## Mg2Cd3SSe4 (Imm2)
vdW-DF2 results
theoretical bandgap energy: 0.88 eV